compound  space group  method  result
monoclinic LaNbO₄(010)/tetragonal HfSiO₄(110)  -  r2SCAN+rVV10  interface separation energy 1.00 J/m^2; minimum atom–atom distance between film and substrate 2.03 Å; interface dipole -0.72 eV
Ti₃NbPt₁₂  No. 123  r²SCAN  V/N 15.2 Å³/atom